Computed values

Calculations on chalcopyrite CdP2Sn (#122) with AMSET (on r2SCAN's bands) yield an electron mobility (μe) of the cell's absorber of 3276.7 cm²/(V s) and a hole mobility (μh) of the cell's absorber of 229.3 cm²/(V s).